1. Bi3B5O12 (space group Pnma), interstitial H, in the growth that favours it most: r²SCAN+rVV10 with HSE06 band edges E_form (E_F at midgap) 0.47 eV
2. NaZnP (space group P4/nmm, No. 129), Na_i center, optimal growth conditions for forming the defect: r²SCAN with HSE06 band edges E_form (E_F at midgap) 1.55 eV
3. Cd3BeTe4 (space group P-43m), Be vacancy, in the growth that favours it most: r²SCAN+rVV10 with HSE06 band edges (remark: further charges may be stable) E_form (E_F at midgap) 0.43 eV
4. Ca3AlN3 (space group P2_1/c, No. 14), V_Al center, optimal growth conditions for forming the defect: r²SCAN with HSE06 band edges (remark: further charges may be stable) E_form (E_F at midgap) 3.82 eV
5. CsTmZnSe3 (space group Cmcm, No. 63), V_Tm center, optimal growth conditions for forming the defect: r²SCAN+rVV10 with HSE06 band edges (remark: further charges may be stable) E_form (E_F at midgap) 1.03 eV
6. K6Si2O7 (space group P2_1/c, No. 14), Tb_K center, Wyck. 4e, frac. coords 0.29 0.53 0.05, defect's lowest-energy growth limit: r²SCAN with HSE06 band edges (remark: further charges may be stable) E_form (E_F at midgap) -0.10 eV
7. Cd4Te3Se (space group P-43m, No. 215), Te_Cd center, optimal growth conditions for forming the defect: r²SCAN+rVV10 with HSE06 band edges E_form (E_F at midgap) 1.48 eV
8. ErBi2O4Cl (space group P4/mmm, No. 123), V_Bi center, optimal growth conditions for forming the defect: r²SCAN with HSE06 band edges (remark: further charges may be stable) E_form (E_F at midgap) 3.77 eV
9. In2Se3 (space group Cc, No. 9), In_Se center, 4a site at x = 0.12, y = 0.42, z = 0.35, growth conditions giving the lowest defect formation energy: r²SCAN+rVV10 with HSE06 band edges (remark: further charges may be stable) E_form (E_F at midgap) 1.02 eV
10. GaAl3O6 (space group R-3), O vacancy, site 18f at 0.0 0.31 0.13, in the growth that favours it most: r²SCAN with HSE06 band edges (remark: further charges may be stable) E_form (E_F at midgap) 2.98 eV
11. SrCa5O6 (space group C2/m, No. 12), O_i center, optimal growth conditions for forming the defect: r²SCAN with HSE06 band edges E_form (E_F at midgap) 1.99 eV
12. MgCd3S4 (space group P-43m, No. 215), Cd_S center, optimal growth conditions for forming the defect: r²SCAN+rVV10 with HSE06 band edges (remark: further charges may be stable) E_form (E_F at midgap) 1.95 eV
13. BaCu2GeS4 (space group P3_121, No. 152), V_Ge center, optimal growth conditions for forming the defect: r²SCAN with HSE06 band edges E_form (E_F at midgap) 2.43 eV
14. RbNdMo2O8 (space group Pbcn), Mg on Nd's site, in the growth that favours it most: r²SCAN with HSE06 band edges E_form (E_F at midgap) 0.88 eV
15. theta-Al2O3, Al_i center, optimal growth conditions for forming the defect: r²SCAN with HSE06 band edges (remark: further charges may be stable) E_form (E_F at midgap) 2.65 eV
16. ZnBeTe2 (space group Pmn2_1, No. 31), V_Te center, 2a site at x = 0, y = 0.86, z = 0.23, growth conditions giving the lowest defect formation energy: r²SCAN+rVV10 with HSE06 band edges (remark: further charges may be stable) E_form (E_F at midgap) 2.66 eV